formula	symmetry	system	method	result
Pb2Fe2OS2F2	I4/mmm	at 6 GPa	r²SCAN+rVV10	magnetic moment 0.89 μ_B/atom
Sc2VInC	P4/mmm	-	r²SCAN	3d-projected electron count per Sc site in the occupied bands 1.8; band center ε_3d − EF of occupied Sc states -2.22 eV; 3d-projected electron count per V site in the occupied bands 3.7; band center ε_3d − EF of occupied V states -1.86 eV; 5s-projected electron count per In site in the occupied bands 1.2; band center ε_5s − EF of occupied In states -6.10 eV
ZrHf2Sb	Cmcm	-	r²SCAN	formation enthalpy -0.49 eV atom⁻¹
AlNaP2Se3S3	P1	-	r²SCAN+D3(BJ)	atomic volume 22.4 Å3/atom